DFT results

compound  space group  theory  remark  total spin moment per formula unit [μB]
Hf₆Mn₇Cd₈  P1̄  DFT-r2SCAN  -  9.62
Co6TiSiGe5  P6mm  DFT (LDA)  -  0.01
orthorhombic perovskite thulium orthoferrite  -  revPBE+D3  in its own antiferromagnetic order; 4f moments left out  0.00
VOsB₈  P2₁2₁2  DFT-PBE  -  0.00
ScRu₂Ge₂  P4/nmm  DFT-r2SCAN  -  0.00
FeCu₃Sb₂  I4̄2d  DFT-r2SCAN  -  0.00
MgZn₂Be₂Te₅  Pc  r²SCAN+rVV10  -  0.00
BaIr₂  Fd3̄m  r²SCAN+rVV10  -  0.52
VPd₇  Fm3̄m  optB86b-vdW  another spin order may be lower  1.35
Ru₂CuSb  Fm3̄m  r²SCAN+rVV10  -  0.00
SrCd2As2  P-3m1  DFT-r2SCAN  -  0.00
CaNp4O12  C2/m  DFT-r2SCAN  -  0.00
Zr₇Nb₂N₉  Fm3̄m  DFT-r2SCAN  -  0.00
NaZn₄AuSc₂O₈  R3̄m  DFT-PBEsol  -  0.00
Na₃Sr₂WO₆  C2/m  r²SCAN+U  -  0.00
NdGaO3  Pnma  DFT-HSE06  4f moments left out  0.00
MnFe3PtNi  Pmm2  DFT-r2SCAN  another spin order may be lower  13.63
Ba₂ZrMnO₆  P4/mmm  DFT-PBEsol  another spin order may be lower  3.05
Mn₃Fe₂O₂F₈  P4₂/mnm  r²SCAN+U  -  5.00
Rb₂MnBr₄  I4/mmm  r²SCAN+U+rVV10  -  0.00
Mg₂In₃MnS₈  R3̄m  MGGAC  another spin order may be lower  4.00
LiLaSn  F-43m  DFT-r2SCAN  -  0.00
2H-copper(I) aluminate  P6₃/mmc  DFT-r2SCAN  -  0.00
Rb2NpI2Br4  I4/mmm  r²SCAN+U  -  0.00
Mg2Co3O8  C2/m  DFT-r2SCAN  -  3.00
Li₄Ni₃Sn₅O₁₆  P1  DFT-HSE06  -  0.00
Ag₂ScVS₄  Pmma  DFT-r2SCAN  -  0.00
LiMgRh  F-43m  r²SCAN+rVV10  -  0.00
SrLaMg₂Co  P4/mmm  DFT-r2SCAN  -  0.00
magnesium cyanamide  I4̄m2  DFT-r2SCAN  -  0.00
Ca15Cu16FeO32  I4/mmm  r²SCAN+U  the magnetic order is undecided  4.00
Na₂AuCoO₄  Pm  DD-r²SCANH  -  0.00